Al₃BAs₄ in Cm, #8 by SevenNet-l3i5+D3(BJ) (machine-learned potential) -> unit cell volume (Z = 2) 324.8 Å³